We ran r²SCAN+rVV10 on La8GaBi5 [#82] and found that its La spin moment magnitude (with SOC) is 0.19 μB and its net μ_spin (SOC) is 3.57 μB per formula unit. We ran r2SCAN on PuPO [#63] and found that its Pu spin moment magnitude (with SOC) is 3.97 μB and its net μ_spin (SOC) is 4.52 μB per formula unit. When Ba2CrPuO6 [#225] is calculated with r²SCAN+U, the Cr spin moment magnitude (with SOC) is 2.45 μB, the Pu spin moment magnitude (with SOC) is 2.51 μB and the net μ_spin (SOC) is 0.17 μB per formula unit. When Sr2Cu2TeO6Br2 [#14] is calculated with r²SCAN+U, the Cu spin moment magnitude (with SOC) is 0.67 μB. We ran r2SCAN on MnIr3Al4 [#47] and found that its Mn spin moment magnitude (with SOC) is 3.08 μB and its net μ_spin (SOC) is 2.78 μB per formula unit. When BaCuIrO6 [C2] is calculated with r2SCAN, the Ir spin moment magnitude (with SOC) is 0.52 μB. We ran r²SCAN+rVV10 on Sr3PuTe4 [#123] and found that its Pu spin moment magnitude (with SOC) is 5.29 μB. We ran r²SCAN+U+rVV10 on CsTl2MoCl6 [#14] and found that its Mo spin moment magnitude (with SOC) is 2.15 μB and its net μ_spin (SOC) is 3.00 μB per formula unit. When TiRhIrAl [#216] is calculated with r2SCAN, the Rh spin moment magnitude (with SOC) is 0.45 μB, the Ir spin moment magnitude (with SOC) is 0.21 μB and the net μ_spin (SOC) is 0.80 μB per formula unit. When gadolinium(III) iodide [#148] is calculated with r²SCAN+rVV10, the Gd spin moment magnitude (with SOC) is 6.98 μB. When Rb2PaF6 [#136] is calculated with r2SCAN, the Pa spin moment magnitude (with SOC) is 0.74 μB and the net μ_spin (SOC) is 0.95 μB per formula unit. We ran r²SCAN+rVV10 on Rb2Eu2BiSb [P4mm] and found that its Eu spin moment magnitude (with SOC) is 6.89 μB and its net μ_spin (SOC) is 13.97 μB per formula unit. When VTeF2 [#13] is calculated with r²SCAN+U+rVV10, the V spin moment magnitude (with SOC) is 2.24 μB. When FrBa2Co2F9 [#160] is calculated with r²SCAN+U, the Co spin moment magnitude (with SOC) is 2.61 μB. When AuNpCl6 [#2] is calculated with r²SCAN+rVV10, the Np spin moment magnitude (with SOC) is 2.00 μB. When Ba2CoWO6 [Fm-3m] is calculated with r²SCAN+U, the Co spin moment magnitude (with SOC) is 2.65 μB. When Rb2Pa2Te5 [#64] is calculated with r²SCAN+rVV10, the Pa spin moment magnitude (with SOC) is 0.88 μB and the net μ_spin (SOC) is 1.86 μB per formula unit. When RbLiNpCl6 [#163] is calculated with r²SCAN+rVV10, the Np spin moment magnitude (with SOC) is 2.72 μB and the net μ_spin (SOC) is 2.87 μB per formula unit. When Pd12PtCu3 [#123] is calculated with r2SCAN, the Pt spin moment magnitude (with SOC) is 0.20 μB and the net μ_spin (SOC) is 1.27 μB per formula unit. When FeSn(PO4)2 [#11] is calculated with r²SCAN+U, the Fe spin moment magnitude (with SOC) is 3.39 μB. When RbNaPu2I8 [P2/m] is calculated with r²SCAN+U, the Pu spin moment magnitude (with SOC) is 4.75 μB and the net μ_spin (SOC) is 9.72 μB per formula unit. When NpHBr5 [C2/c] is calculated with r²SCAN+rVV10, the Np spin moment magnitude (with SOC) is 2.80 μB and the net μ_spin (SOC) is 2.88 μB per formula unit. When Yb2YTaO7 [#63] is calculated with r2SCAN, the Yb spin moment magnitude (with SOC) is 0.84 μB. We ran r²SCAN+rVV10 on Cs3NpO2Cl4 [#15] and found that its Np spin moment magnitude (with SOC) is 1.45 μB and its net μ_spin (SOC) is 1.90 μB per formula unit. When Na2LaNpS4 [#10] is calculated with r2SCAN, the Np spin moment magnitude (with SOC) is 3.52 μB. When FeIr2 [C2/m] is calculated with r2SCAN, the Fe spin moment magnitude (with SOC) is 3.09 μB. When Ac3Cu2CmO8 [#99] is calculated with r2SCAN, the Cu spin moment magnitude (with SOC) is 0.38 μB and the magnitude of the Cm spin magnetic moment with spin-orbit coupling is 6.07 μB. When AgBi2Cl8 [#2] is calculated with r²SCAN+rVV10, the Ag spin moment magnitude (with SOC) is 0.36 μB. We ran r2SCAN on CsYbP2O7 [#14] and found that its Yb spin moment magnitude (with SOC) is 0.87 μB and its net μ_spin (SOC) is 0.92 μB per formula unit. When FePd2Pt [#11] is calculated with r2SCAN, the Fe spin moment magnitude (with SOC) is 3.50 μB, the Pd spin moment magnitude (with SOC) is 0.30 μB, the Pt spin moment magnitude (with SOC) is 0.45 μB and the net μ_spin (SOC) is 4.43 μB per formula unit. We ran r²SCAN+rVV10 on NaNpI6 [#148] and found that its Np spin moment magnitude (with SOC) is 2.62 μB. When V2RuIr [#63] is calculated with r2SCAN, the V spin moment magnitude (with SOC) is 0.72 μB.